Calculated properties

Calculations on C12H12Br12 [P-1] with r2SCAN+rVV10 yield a mass density of 3.130 g/cm³, an average nearest-neighbor distance of 1.436 Å, a unit cell dimension a of 7.317 Å, a unit cell dimension b of 8.342 Å, a unit cell dimension c of 10.57 Å and a mean radius of the first coordination shell around the bromine site of 1.971 Å.

With r2SCAN+U and HSE06, we obtain for V3O5F [Pmn21] a largest ωLO among the polar modes of 827 cm^-1.

Calculations on ScRh5Sb [P4/mmm] (on the lattice of ScPd5Sb) with PBEsol+SOC yield a mean density of states in a window of roughly ±0.2 eV centred on EF of 1.116 states/eV per atom.

Calculations on HfNBr(001) [Pmmn] (Br termination above Hf, from the bulk band edges) with HSE06 yield a surface EA of 3.59 eV.